NaCa15Ir8Ta8O48 (P1) by r2SCAN → unit cell volume 942.4 Å³, number of formula units Z 1